DFT results

As1 Ca1 F7 in P-1 by r²SCAN -> low-frequency dielectric constant 6
Be1 Cd3 Se3 Te1 in R3m by PBEsol -> bulk modulus B 54 GPa
Ca1 Ni5 Si3 in Cmcm by r²SCAN -> width of the hyperbolic region 0.00 eV, mean ε2 over 800–2500 nm (interband only, no Drude term) 39
V3Se4 in C2/m by r²SCAN -> formation energy per atom -1.1 eV/atom
K3CeF7 in Cm by r²SCAN -> main component Vzz of the EFG tensor at Ce 2.72 ×10²¹ V/m², Ce-site field-gradient asymmetry parameter 0.55
Te2Se in P-3m1 by r2SCAN+rVV10 -> mass per unit volume 6.53 g cm⁻³
Cr1 Ga2 Ni1 Rh4 in P4/mmm by PBEsol -> atomic volume 13 Å^3/atom
Hg5 Ni1 Pd6 in P4/mmm, double counting: fixed, bands: r2scan, kelvin: 600 by r2SCAN+DMFT at 600 K with a fixed double counting -> minimum of the magnetic-ion character at the VBM and at the CBM (DMFT, 0 if gapless or if the gap is set by a wide band) 0.00 %
Nb2 Ti1 in Cmcm by PBEsol -> atomic volume 17 Å^3/atom
Rb3 Se6 Sr2 U1 in C2/m by r2SCAN+rVV10 -> DOS effective mass md* of the conduction band 5.3 m0, conduction-band effective DOS at room temperature 3.1e+20 cm^-3, gap to the next-higher conduction band in the same spin channel 0.00 eV, valence-band density-of-states effective mass 21 m0, VB effective density of states at room temperature 2.4e+21 cm^-3, energy offset ΔE to the next same-spin valence band 0.19 eV
Sc4GeSiN2 in P-6m2 by r²SCAN -> wavelength of the dip in R(λ) 650 nm, dip reflectivity R_dip 50 %
Mg1 Ni1 O6 Si2 in C2/c by r2SCAN+U -> specific heat at constant volume at 298 K 0.690 J g⁻¹ K⁻¹